Computed values

formula, space group, theory, result
monoclinic Ga2S3, -, r2SCAN meta-GGA, "refractive index for polarisation parallel to the b-axis 2.345; RI for light linearly polarised in the direction θ = 57° (from z), φ = 0° (from x) 2.346; RI for light linearly polarised in the direction θ = 33° (from z), φ = 180° (from x) 2.388"
C8H20Br4N2Pb, "P21/c, No. 14", r2SCAN + spin-orbit coupling, valence-band spin splitting 0.00 meV; valence-band spin-splitting strength αv 0.00 eV Å; conduction band spin-splitting energy 0.00 meV; conduction-band spin-splitting coefficient α 0.00 eV Å
Bi4CoFe3O12, "P1, No. 1", HSE06 hybrid DFT, computed band gap Eg 2.63 eV
MoO6W, "Amm2, No. 38", r2SCAN shifted to the HSE06 gap, photon energy at which the direct absorption coefficient reaches 1 μm⁻¹ 3.74 eV; computed blueshift of the absorption onset from the bandgap 1.00 eV; photon energy at which the direct absorption coefficient reaches 10 μm⁻¹ 3.87 eV; α_dir(589 nm) 0.00 per μm; theoretical maximum power conversion efficiency of a 0.5 μm thick solar cell from direct absorption 0.9 %